First-principles data

When the (110) facet of tetragonal CoNi<sub>3</sub>Cu<sub>2</sub> (#99) (7.0 Å thick film) is calculated with r2SCAN, the net magnetization is 0.67 μB/atom.
We ran r2SCAN on orthorhombic WPd<sub>3</sub> (#59) and found that its 450 nm reflectance is 62 %, its 550 nm reflectance is 61 %, its 633 nm reflectance is 59 % and its 650 nm reflectance is 59 %.
When the (010) facet of monoclinic AgSbSO<sub>2</sub>F<sub>6</sub> (#14) (outermost layer O (out of SO), subsurface F, O, S (out of SO), 2 F, Ag (out of AgSb), Sb (out of AgSb), 2 F, O (out of SO), F, F, F, O, S (out of SO) and 2 F, from the bulk band edges) is calculated with HSE06, the valence band maximum below the vacuum level is 9.52 eV.
We ran r2SCAN on rhombohedral Au<sub>2</sub>GeTe (#166) and found that its Au 5d partial density of states at the Fermi level per eV per Au atom is 0.14, its Ge 4s partial density of states at the Fermi level per eV per Ge atom is 0.071, its Ge 4p partial density of states at the Fermi level per eV per Ge atom is 0.51, its Te 5s partial density of states at the Fermi level per eV per Te atom is 0.023 and its Te 5p partial density of states at the Fermi level per eV per Te atom is 0.72.
When neutral calcium on the magnesium site (Ca<sub>Mg</sub>) in tetragonal CaMg<sub>2</sub>Cu<sub>2</sub> (#139) (25 atoms per supercell, pure elements as reference) is calculated with MACE-MPA-0 (machine-learned potential), the E<sub>f</sub> is 0.39 eV.
When Mg6ZnO7 (R-3m) (at 4 GPa) is calculated with PBEsol, the min. optical phonon freq. at Γ (imag. as negative) is 95.90 cm^-1, the direction-averaged lattice contribution to the thermal conductivity at 300 K is 19.45 W m⁻¹ K⁻¹, the basal-plane (⊥ c) lattice thermal conductivity at T = 300 K is 23.37 W m⁻¹ K⁻¹, the phonon thermal conductivity along the c-axis at 300 K is 11.61 W m⁻¹ K⁻¹ and the average lattice thermal conductivity of the isotopically pure crystal at 300 K is 20.87 W m⁻¹ K⁻¹.
When monoclinic Na<sub>3</sub>PdCr<sub>2</sub>Se<sub>6</sub> (#12) is calculated with r2SCAN, the formation energy relative to the convex hull is 44 meV per atom, the cohesive energy (E<sub>coh</sub>) is 3.39 eV per atom and the calculated density is 4.98 g/cm³.
We ran r2SCAN on beta-La<sub>2</sub>WO<sub>6</sub> (#19) (for T = 300 K) and found that its κ<sub>ph</sub> is 0.86 W m⁻¹ K⁻¹, its k<sub>L</sub> (no isotope scattering) is 0.87 W m⁻¹ K⁻¹, its lattice thermal conductivity at a grain size of 100 nm is 0.83 W m⁻¹ K⁻¹, its lattice thermal diffusivity is 0.36 mm²/s, its ρc_v is 2.36 MJ/(m³ K) and its anharmonic phonon line width in % of frequency (heat-capacity-weighted average) is 4.5.
We ran r2SCAN on Ag3SiS4 (I-42m) and found that its Ag 4d partial density of states at the Fermi level per eV per Ag atom is 0.67, its Si 3p partial density of states at the Fermi level per eV per Si atom is 0.052 and its S 3p partial density of states at the Fermi level per eV per S atom is 1.24.
When tetragonal Ag<sub>4</sub>TeF<sub>10</sub> (#87) is calculated with r2SCAN, the calculated density is 6.05 g/cm³.
When tetragonal Ba<sub>3</sub>LaAg<sub>4</sub> (#123) is calculated with r2SCAN, the real part of the dielectric constant at a wavelength of 633 nm is 0.75 and the Im(ε) at 633 nm is 7.8.
We ran r2SCAN on the (112) facet of tetragonal CaAl<sub>4</sub> (#139) (outermost layer Al, subsurface CaAl<sub>2</sub>) and found that its mean of the two principal surface stresses (tension positive) is 1.7 N/m.
When the (0001) facet of 1T-GeTe<sub>2</sub> is calculated with r2SCAN+D4, the workfunction is 5.08 eV.
When Bi3TeS2 (P-3m1) is calculated with r2SCAN+rVV10 (remark: without LO-TO splitting), the highest-frequency Γ mode without LO–TO splitting is 239 cm^-1.
We ran r2SCAN+rVV10 shifted to the HSE06 gap on tetragonal Ag<sub>2</sub>ZnSiTe<sub>4</sub> (#82) and found that its ordinary refractive index at 589 nm is 3.60 and its n (E ∥ c, λ = 589 nm) is 3.58.
We ran r2SCAN on orthorhombic Lu<sub>3</sub>TaO<sub>7</sub> (#20) and found that its second-order elastic constant C<sub>11</sub> is 207 GPa, its second-order elastic constant C<sub>12</sub> is 83.8 GPa, its second-order elastic constant C<sub>13</sub> is 118 GPa, its second-order elastic constant C<sub>22</sub> is 319 GPa, its second-order elastic constant C<sub>23</sub> is 113 GPa and its second-order elastic constant C<sub>33</sub> is 329 GPa.